According to phonons at Γ and the response to a field (r²SCAN+rVV10), monoclinic Al₂GaSb₃ (Cc, #9) has a static permittivity entered in the AMSET transport calculation of 12.7 and an effective polar optical phonon energy of 34 meV. At the phonons at Γ and the response to a field (r²SCAN+rVV10) level, KSb3O4Cl2 (Amm2) shows a static permittivity entered in the AMSET transport calculation of 28.6 and an effective polar optical phonon energy of 38 meV. At the phonons at Γ and the response to a field (r²SCAN+rVV10) level, CdAl4Sb4S (R3m) shows a static permittivity entered in the AMSET transport calculation of 11.3 and an effective polar optical phonon energy of 30 meV.